First-principles data

1. Ge3Ir2Zn (#224): r2SCAN ρ_calc 10.91 g/cm3, decomposition energy (negative if stable) 88 meV atom⁻¹, cohesive energy 4.76 eV atom⁻¹, density of states at the Fermi level 0.45 per eV per atom
2. HfOSe (R-3m): r2SCAN+rVV10 magnetic moment 0.00 Bohr magnetons per atom
3. hcp metallic silver (#194): PET-OMat-S (machine-learned potential) minimum optical phonon frequency ω_min at the Γ point (imaginary modes negative) 65.78 cm⁻¹
4. α-sodium aluminum dioxide: PW91 electron effective mass m* 0.41 mₑ